{"formula": "Mg4ZnO5", "sg": "C2/m", "xc": "G0W0 with spin-orbit coupling", "computed Eg [eV]": 6.54}
{"formula": "C20H13Cl2N3", "sg": "P-1", "xc": "hybrid DFT (HSE06)", "computed Eg [eV]": 3.92}
{"formula": "HgZnCd2Be2S6", "sg": "Cm", "xc": "hybrid DFT (HSE06)", "computed Eg [eV]": 2.37}
{"formula": "PbSnRh6", "sg": "C2/m", "case": "chemically ordered, C2/m", "xc": "DFT (r2SCAN)", "computed Eg [eV]": 0.00}
{"formula": "Hf4MoIr3", "sg": "I4/mmm", "xc": "PBEsol+SOC", "computed Eg [eV]": 0.00}
{"formula": "magnesia (MgO)", "sg": "P4_2/mnm", "measured": "MgO (Fm-3m): band gap 7.83 eV", "xc": "hybrid DFT (HSE06)", "computed Eg [eV]": 5.12}
{"formula": "Ta3BiO9", "sg": "Pnma", "xc": "DD-RSH-CAM with spin-orbit coupling", "computed Eg [eV]": 4.69}
{"formula": "AlIn2Ga2N5", "sg": "R-3m", "case": "with the lattice vectors of Sc2In2AlN5", "xc": "hybrid DFT (HSE06)", "computed Eg [eV]": 1.75}
{"formula": "PtCuBi2O6", "sg": "P2_1/c", "xc": "hybrid DFT (HSE06)", "computed Eg [eV]": 2.01}
{"formula": "BZO (BaZrO3)", "sg": "P6_3/mmc", "measured": "BaZrO3 (cubic perovskite, Pm-3m): band gap 5.3 eV", "xc": "hybrid DFT (HSE06)", "computed Eg [eV]": 4.64}
{"formula": "OsP4", "sg": "C2221", "measured": "OsP4 (r, CdP4 type, P21/c): band gap 0.4 eV (powder, 300 to 500 K, thermal gap, twice the resistivity activation energy, resistivity vs temperature)", "xc": "HSE12", "computed Eg [eV]": 1.68}
{"formula": "6R-TaS2", "sg": "R3m", "xc": "hybrid DFT (HSE06)", "computed Eg [eV]": 0.00}
{"formula": "WInN3", "sg": "P2_1", "xc": "hybrid DFT (HSE06)", "computed Eg [eV]": 3.36}
{"formula": "Na5SiP3", "sg": "P21/c", "xc": "hybrid DFT (HSE06)", "computed Eg [eV]": 2.03}
{"formula": "Na3WO4Cl", "sg": "P4/nmm", "case": "on the r2SCAN structure", "xc": "G0W0@HSE06", "computed Eg [eV]": 8.03}
{"formula": "BiInO4", "sg": "Cmmm", "xc": "r2SCAN+rVV10", "computed Eg [eV]": 0.00}
{"formula": "Si3GeSn2", "sg": "P3m1", "case": "ε_biax = -2% in the (0001) plane", "xc": "hybrid DFT (HSE06)", "computed Eg [eV]": 0.00}
{"formula": "(10-10)-oriented Sn8Co surface", "sg": "P-62m", "case": "6.9 Å thick", "xc": "r2SCAN+rVV10", "computed Eg [eV]": 0.00}
{"formula": "HgLi2Br4", "sg": "I-42m", "xc": "hybrid DFT (HSE06)", "computed Eg [eV]": 3.48}
{"formula": "Pu2CsO8", "sg": "P1", "xc": "DFT (r2SCAN)", "computed Eg [eV]": 0.66}
{"formula": "Ti2Nb3Mo2", "sg": "C2/m", "xc": "DFT (r2SCAN)", "computed Eg [eV]": 0.00}
{"formula": "NpCdO4", "sg": "Cmmm", "xc": "r2SCAN+U", "computed Eg [eV]": 1.96}
{"formula": "Cs2SbF8", "sg": "C2/m", "xc": "hybrid DFT (HSE06)", "computed Eg [eV]": 4.38}
{"formula": "CdHgRb2Sb2", "sg": "P-6m2", "xc": "hybrid DFT (HSE06)", "computed Eg [eV]": 0.00}
{"formula": "niobium pentabromide (NbBr5)", "sg": "P-1", "case": "geometry optimized at the r²SCAN+rVV10 level", "measured": "NbBr5 (phase not stated): band gap 2.0 eV", "xc": "GLLB-SC", "computed Eg [eV]": 2.71}
{"formula": "InPd5Lu4", "sg": "P4/mmm", "xc": "r2SCAN-L", "computed Eg [eV]": 0.00}
{"formula": "tungsten disilicide (WSi2)", "sg": "Cmcm", "measured": "WSi2 (hexagonal, P6222): band gap 0.4 eV (film, resistivity vs temperature)", "xc": "DFT (PBEsol)", "computed Eg [eV]": 0.00}
{"formula": "anti-PbCl2-type caesium selenide", "xc": "HSE06 with spin-orbit coupling", "computed Eg [eV]": 2.86}
{"formula": "wurtzite BeO", "sg": "P63mc", "case": "on the r2SCAN structure", "measured": "band gap 10.5 eV (300 K, average over anisotropy)", "xc": "GLLB-SC", "computed Eg [eV]": 11.36}
{"formula": "NdCeN2", "sg": "R-3m", "xc": "hybrid DFT (HSE06)", "remark": "4f levels left out", "computed Eg [eV]": 0.00}
{"formula": "Au3Na2KAsP", "sg": "Cm", "case": "chemically ordered, R3m", "xc": "r2SCAN0", "computed Eg [eV]": 1.29}
{"formula": "FeBa2O3I", "sg": "P4/nmm", "xc": "r2SCAN+rVV10", "computed Eg [eV]": 1.86}